Computed values

Crystal; Symmetry; System; Method; Remark; WF [eV]; experiment
Ni4GeB (001); P2_1/m, no. 11; no spin; r²SCAN; -; 4.61; -
Ni2SnSb; -; slab model of the (010) surface, about 10 Å thick (on the ordered crystal's own axes); r²SCAN; -; 4.58; -
YCo4Sn6 (001); I-42m, no. 121; 13.9 Å film; HSE06; -; 4.91; -
HfZr2NbN4; P4/mmm; (110) surface, 11.2 Å film; SG4; -; 2.30; -
MgAgBi (001); P4/nmm, no. 129; 20.6 Å film; PBEsol; doubtful; 3.70; -
PtAl4Ge (101); P4/mmm, no. 123; 3.4 Å film; LDA; -; 4.25; -
Eu2PI (10-11); R-3m, no. 166; top layer I, then Eu; r²SCAN+rVV10; -; 3.55; -
Sr2Rh3IrSb4 (001); P-4m2, no. 115; top layer a half layer of Sr, then Rh; r²SCAN; -; 2.47; -
Er2ReB6 (010); Pbam, no. 55; top layer B, then ErB; r²SCAN; -; 3.51; -
LiNiAl2 (102); P4/mmm, no. 123; no spin; r²SCAN; -; 4.22; -
Sr5Ag2Zn; I4/mcm; (001) surface, ending in half a plane of Zn over 2 Sr; r²SCAN; -; 2.91; -
ZrCr2 (001); I4_1/amd, no. 141; top layer Zr, then 2 Cr; r²SCAN; -; 3.32; -
Tl2Ag2GeTe4 (100); P2/c, no. 13; -; r²SCAN+rVV10; -; 4.27; -
GdZnSn; P63/mmc; (0001) surface; r²SCAN; -; 2.36; -
Pd3Be (010); Cmcm, no. 63; top layer Pd, then 2 Pd; r²SCAN; -; 4.80; -
Ni2Si; Pnma; (100) surface, no spin; r²SCAN; -; 4.83; Ni2Si (Pnma): work function = 4.79 eV (polycrystal)
Zr5Ge2 (111); C2/c, no. 15; -; r²SCAN; -; 3.06; -
La3RhIr (100); C2/m, no. 12; -; r²SCAN; -; 2.55; -
Mn6Ge2B (11-20); P-62m, no. 189; top layer Mn, then 2 Mn; r²SCAN; -; 3.81; -
RbPt4Ge4 (130); I4/m, no. 87; -; r²SCAN; -; 3.76; -
Co9B (061); Cmcm, no. 63; -; r²SCAN; -; 4.37; -
CuNiCr4Se8 (111); F-43m, no. 216; top layer Cu, then 4 Se; r²SCAN; -; 5.89; -
SrBi2 (130); Cmcm, no. 63; -; r²SCAN+rVV10; -; 3.46; -
ZrMn2 (10-10); P6_3/mmc, no. 194; -; r²SCAN; -; 3.76; -
LaMoB4 (110); Cmmm, no. 65; -; r²SCAN+rVV10; -; 3.39; -
Ti2ZnB2 (110); Cmmm, no. 65; top layer Zn, then B; r²SCAN; -; 4.48; -
Ti3AgAu2Al3 (010); Cmcm, no. 63; -; r²SCAN; -; 4.22; -
ScZnIn; P63mc; (11-20) surface, 4.5 Å film; HSE06; -; 4.08; -
Mg2Sc2Zr; -; (001) film, about 11 Å thick (on the ordered crystal's own axes), with Hg for the outermost Mg; rev-vdW-DF2; -; 4.19; -
Cu2Al; -; (001) film, about 8 Å thick ({0001} on the underlying hexagonal axes); HSE06; -; 4.72; -
YPt2B (10-10); P6_222, no. 180; top layer a half layer of Pt, then YB; r²SCAN; -; 4.08; -
WTi2SiC4; P3m1; (11-20) surface, 8.1 Å film; SOGGA; -; 4.00; -